DFT results

Compound & Space group & Case & Method & Longest Te–neighbour distance in the first coordination sphere [Å] \\
\hline
V2MoTe6 & C2/m & +0.75% uniaxial strain along [100] & r2SCAN+D3(BJ) & 2.825 \\